Simulation summary

| crystal | symmetry | theory | wire grid polarizer contrast ratio at 248 nm [dB] | 248 nm transmittance as a wire-grid polarizer [%] |
|---|---|---|---|---|
| CaIn$_{5}$O$_{8}$ | F$\bar{4}$3m | Meep, on r2SCAN | 6.0 | 78 |
| cobalt antimony sulfide (CoSbS) | P2$_{1}$3 | Meep, on r2SCAN+rVV10 with the gap of HSE06 | 34.7 | 46 |